First-principles data

- tetragonal MgBa$_{2}$F$_{6}$ (space group No. 139), (001) in-plane biaxial strain of +1.5%: GGA-PBEsol (remark: without LO-TO splitting) top zone-centre optical mode 552 cm⁻¹
- polar orthorhombic HfO$_{2}$, Au hopping between interstitial positions, +3 charge state: HSE (remark: In earlier runs, with structures that HSE06 relaxed itself, its barrier was 2.27 eV, so r2SCAN's may not suit this or the later methods; this method missed its lab check) diffusion barrier along [0 0 1] 2.12 eV